1. Rb2ScGaCl6 [Fm-3m]: r2SCAN+rVV10 volume per atom 29 Å³/atom
2. PbWO4 [I41/amd]: r²SCAN mass per unit volume 7.26 g/cc, signed distance to the hull of all other phases (positive above) 53 meV per atom, atomization energy per atom 5.72 eV per atom [measured: PbWO4 (tetragonal, I41/a): density = 8.23 g/cm³]
3. trigonal RhZn2CuO4 [P-3m1], temperature: 300: Boltzmann equation in PET-MAD, on a structure that the potential relaxed and DFT didn't orientationally averaged κ_ph at T = 300 K from the BTE with MLIP force constants 27.24 W/m·K, κ_ph at 300 K along the most thermally conductive direction, from the BTE using a machine learning potential (MLP) 33.17 W/m·K, LTC in the most thermally resistive direction at 300 K from the phonon Boltzmann equation with MLIP force constants 15.39 W/m·K, lattice thermal conductivity anisotropy ratio κ_max/κ_min at 300 K (BTE, machine-learned potential) 2.15, average isotopically pure lattice thermal conductivity at 300 K (BTE, machine-learning potential) 28.41 W/m·K, mean frequency-normalised phonon linewidth at 300 K from MLIP-based Boltzmann transport 0.9 %
4. Cd3ICl5, nanosheet: RPBE (remark: doubtful) electron affinity (EA) 3.5 eV
5. beta-lead(II) oxide [Pbcm], nanosheet, 1 layer thick: r2SCAN+D3(BJ) surface electron affinity (EA) 1.9 eV
6. orthorhombic Ag2Ca3LiAs3 [Amm2]: GGA-PBE volume per atom 21 Å³/atom
7. monoclinic TiHfLa2O6 [P21/c]: r²SCAN mass per unit volume 7.42 g/cc, signed distance to the hull of all other phases (positive above) 74 meV per atom, atomization energy per atom 7.13 eV per atom
8. monoclinic Ti11Li4B6O12 [C2/m]: r2SCAN, harmonic lowest optical phonon frequency ω_opt(Γ) in r2SCAN (< 0 if imaginary) 40 1/cm, max. phonon frequency at q = 0 (r2SCAN, without NAC) 1019 1/cm, r2SCAN minimum phonon frequency ω_min over cell-doubling modes (< 0 if imaginary) -122 1/cm, most negative vibrational frequency with the r2SCAN meta-GGA (0 if all frequencies are real) -122 1/cm, maximum phonon wavenumber at the r2SCAN level 1019 1/cm
9. orthorhombic Bi3LaS6 [Pmc21]: r2SCAN, of the electrons alone, at long wavelengths n_max − n_min 0.330, real part of the refractive index 3.181
10. CsCl-type LaIn [Pm-3m]: r²SCAN mass per unit volume 6.80 g/cc, atomization energy per atom 3.81 eV per atom, density of states at the Fermi energy 0.42 per eV per atom
11. hexagonal AlWTiC [P-6m2]: GGA-PBEsol lowest zone-centre optic mode frequency (negative when imaginary) 68.28 1/cm, ρ_ph(300 K) in the ab plane 35.23 μΩ cm, c-axis ρ_e-ph at 300 K 66.78 μΩ cm, λ 0.476, electron mean free path at 300 K 3.654 nm
12. Cs2TlAs5S9 [P1]: r²SCAN volume per atom 31 Å³/atom
13. tetragonal NiYSb2 [P4/nmm]: r²SCAN net magnetization 0.0 Bohr magnetons per atom
14. RbTeBr5 [C2]: r2SCAN+rVV10 mass per unit volume 4.30 g/cc, atomization energy per atom 2.38 eV per atom
15. orthorhombic strontium hafnate [Imma], uniaxial strain ε = +1% along [100]: GGA-PBEsol total (electronic + ionic) dielectric constant 35 [measured: unstrained SrHfO3 (Pnma): static permittivity = 31 (ceramic, at 1 MHz)]
16. zinc-blende GaP [F-43m], -1% biaxial strain in the (001) plane: DFT-LDA directional harmonic mean hole mass ⟨1/m_h*⟩⁻¹ 0.201 mₑ, energy difference ΔE with respect to the unstrained lattice 1.839 meV per atom, average in-plane normal stress (+ tensile, − compressive) -1.503 GPa [measured: unstrained GaP (zincblende, F-43m): hole mass = 0.5 m_e (300 K)]